Calculated properties

- indium gallium zinc oxide (InGaZnO4) (R3m, No. 160): r2SCAN+D4 unit cell volume (hexagonal axes) 242.7 Å³, number of atoms in the cell 21, volume per atom 11.56 Å³